{"formula": "CuV5O12", "sg": "C2", "xc": "r2SCAN+U", "energy above the convex hull [meV/atom]": 23, "mass density [g/cm³]": 3.56}
{"formula": "praseodymium neodymium promethium nitride (PrNdPm2N4)", "sg": "No. 10", "xc": "r2SCAN meta-GGA", "remark": "4f levels left out", "energy above the convex hull [meV/atom]": 3, "mass density [g/cm³]": 7.70}